{"compound": "barium gold phosphide Ba₂AuP", "space_group": "R3m, No. 160", "method": "DFT (PBEsol)", "G_H [GPa]": 13.84, "aggregate Young's modulus Y (VRH) [GPa]": 35.86, "total energy with respect to the Fm3̄m structure [meV atom⁻¹]": 69.74, "Voigt-Reuss-Hill Poisson ratio ν_VRH": 0.296, "polycrystalline longitudinal sound velocity [km/s]": 2.827}
{"compound": "Ga₃AlSiO₈", "space_group": "Cm, No. 8", "method": "DFT (PBEsol)", "G_H [GPa]": 90.49, "aggregate Young's modulus Y (VRH) [GPa]": 231.9, "ω_max(Γ) of the simulation cell [cm⁻¹]": 853.6, "formation energy referenced to the C2/m phases of Al₄SiO₈ and Ga₄SiO₈ [meV atom⁻¹]": -4.847, "Voigt-Reuss-Hill Poisson ratio ν_VRH": 0.281, "polycrystalline longitudinal sound velocity [km/s]": 7.790}
{"compound": "MgZn2Se3", "space_group": "I-4m2", "method": "PET-OMat-S (machine-learned potential)", "G_H [GPa]": 22.89, "aggregate Young's modulus Y (VRH) [GPa]": 59.83, "elastic stiffness c11 [GPa]": 89.02, "elastic stiffness c12 [GPa]": 23.70, "elastic stiffness c13 [GPa]": 41.90, "elastic stiffness c33 [GPa]": 72.25}
{"compound": "Na₃TeO₃F₃", "space_group": "R3, No. 146", "method": "SevenNet-l3i5 (machine-learned potential)", "G_H [GPa]": 22.79, "aggregate Young's modulus Y (VRH) [GPa]": 57.87, "elastic stiffness c11 [GPa]": 82.93, "elastic stiffness c12 [GPa]": 33.19, "elastic stiffness c13 [GPa]": 24.17, "elastic stiffness c33 [GPa]": 56.69}
{"compound": "Sc3AsSeS", "space_group": "Imm2", "method": "SevenNet-0 (machine-learned potential)", "G_H [GPa]": 32.35, "aggregate Young's modulus Y (VRH) [GPa]": 85.57, "Voigt-Reuss-Hill Poisson ratio ν_VRH": 0.323, "polycrystalline longitudinal sound velocity [km/s]": 5.247, "transverse wave speed c_T in a polycrystalline solid [km/s]": 2.685, "elastic Debye temperature θ_D [K]": 331.1}
{"compound": "intermetallic Ta₂W₄Mo", "space_group": "Cm, No. 8", "method": "PET-OMat-S (machine-learned potential)", "G_H [GPa]": 98.18, "aggregate Young's modulus Y (VRH) [GPa]": 261.4, "Voigt-Reuss-Hill Poisson ratio ν_VRH": 0.331, "polycrystalline longitudinal sound velocity [km/s]": 4.776, "transverse wave speed c_T in a polycrystalline solid [km/s]": 2.400, "elastic Debye temperature θ_D [K]": 314.1}
{"compound": "intermetallic TiNi₄Al₅", "space_group": "P4/mmm, No. 123", "method": "PET-OMat-S (machine-learned potential)", "G_H [GPa]": 75.03, "aggregate Young's modulus Y (VRH) [GPa]": 191.9, "elastic stiffness c11 [GPa]": 201.7, "elastic stiffness c12 [GPa]": 106.3, "elastic stiffness c13 [GPa]": 122.8, "elastic stiffness c33 [GPa]": 193.7}
{"compound": "SrAuCuGe2", "space_group": "I-4m2", "method": "PET-OMAD-S (machine-learned potential)", "G_H [GPa]": 19.03, "aggregate Young's modulus Y (VRH) [GPa]": 52.68, "elastic stiffness c11 [GPa]": 133.1, "elastic stiffness c12 [GPa]": 29.53, "elastic stiffness c13 [GPa]": 56.08, "elastic stiffness c33 [GPa]": 133.7}
{"compound": "AlGaPSb", "space_group": "Pmc2₁, No. 26", "system": "on the lattice of GaAlAsSb", "method": "r2SCAN meta-GGA", "G_H [GPa]": 39.02, "aggregate Young's modulus Y (VRH) [GPa]": 93.62, "Voigt-Reuss-Hill Poisson ratio ν_VRH": 0.200, "polycrystalline longitudinal sound velocity [km/s]": 5.101, "transverse wave speed c_T in a polycrystalline solid [km/s]": 3.126}
{"compound": "intermetallic Sr₂PtCo₃", "space_group": "R3̄m, No. 166", "method": "MACE-MPA-0 (machine-learned potential)", "G_H [GPa]": 32.88, "aggregate Young's modulus Y (VRH) [GPa]": 87.45, "elastic stiffness c11 [GPa]": 134.3, "elastic stiffness c12 [GPa]": 64.65, "elastic stiffness c13 [GPa]": 63.27, "elastic stiffness c33 [GPa]": 120.5}
{"compound": "Al₄Ga₂Sb₃As₃", "space_group": "P3m1, No. 156", "method": "MACE-MPA-0 (machine-learned potential)", "G_H [GPa]": 27.91, "aggregate Young's modulus Y (VRH) [GPa]": 72.45, "elastic stiffness c11 [GPa]": 96.55, "elastic stiffness c12 [GPa]": 42.92, "elastic stiffness c13 [GPa]": 35.55, "elastic stiffness c33 [GPa]": 118.2}
{"compound": "barium aluminum telluride BaAl₂Te₄", "space_group": "Cccm, No. 66", "method": "PET-OMAD-S (machine-learned potential)", "G_H [GPa]": 14.12, "aggregate Young's modulus Y (VRH) [GPa]": 34.88, "Voigt-Reuss-Hill Poisson ratio ν_VRH": 0.235, "polycrystalline longitudinal sound velocity [km/s]": 2.898, "transverse wave speed c_T in a polycrystalline solid [km/s]": 1.705, "elastic Debye temperature θ_D [K]": 173.2}